Simulation summary

Crystal, Space group, Functional, Result
tetragonal SnIn₅Mg₂Ni₄, P4̄2m, PBEsol, conventional cell volume 228.2 Å³; number of atoms in the cell 12
orthorhombic AlSc₃N₄, Pmmm, PBE, conventional cell volume 86.80 Å³; number of atoms in the cell 8
hexagonal Cd₃Co₂Mg₂, P6₃/mmc, PBE, conventional cell volume (28 atoms) 509.9 Å³; volume per atom 18.21 Å³
orthorhombic NbTaYGe₂, F222, PET-OMAD-S (machine-learned potential), conventional cell volume 380.3 Å³; number of atoms in the cell 20
hexagonal Si₂CGe, P6₃mc, PBE+D3(BJ), conventional cell volume 121.0 Å³; number of atoms in the cell 8
monoclinic C₃H₉ISn, P2₁/m, rVV10, conventional cell volume (Z = 2) 369.5 Å³
monoclinic SnMgLi₂Se₂Te₂, C2, r²SCAN+rVV10, conventional cell volume (Z = 2) 454.8 Å³
rhombohedral Cd₃SnSe₂Te₂, R3m, r²SCAN+rVV10, conventional cell volume (hexagonal axes) 623.2 Å³; number of formula units Z 3; volume per atom 25.97 Å³
tetragonal Pd₂TiZr, P4/mmm, PET-MAD-S 1.6 (machine-learned potential), conventional cell volume (4 atoms) 68.09 Å³; volume per atom 17.02 Å³
orthorhombic AlNi₂Co₂Si₇, Fmm2, PET-OMat-S (machine-learned potential), conventional cell volume 633.6 Å³; number of atoms in the cell 48
orthorhombic BiMgCa₂As, Cmc2₁, PBEsol, conventional cell volume (20 atoms) 541.0 Å³
Ca12AuZn6, Im-3, r2SCAN, conventional cell volume (38 atoms) 1123 Å³